formula; symmetry; theory; result
In3Ga5N8; #156; PBEsol; "volume of the unit cell 205.9 Å³; number of formula units Z 1"
W5Sr7O22; #2; HSE06; conventional cell volume (68 atoms) 1081 Å³
In2SrBaN2; #74; r2SCAN+SOC; "unit cell volume 538.0 Å³; number of formula units Z 4; volume per atom 22.42 Å³"
YMnPb; P63/mmc; HISS; "volume of the unit cell 148.8 Å³; number of formula units Z 2"
Ca3AlN; Pm-3m; HSE06; cell volume (Z = 1) 117.8 Å³
Zr12Li3O8N8; #10; r2SCAN; "unit cell volume 368.3 Å³; number of formula units Z 1; volume per atom 11.88 Å³"
W; #223; vdW-DF2; conventional cell volume (8 atoms) 138.7 Å³
In5NP3Sb; #8; PET-OMAD-S (machine-learned potential); "conventional cell volume 496.7 Å³; number of formula units Z 2"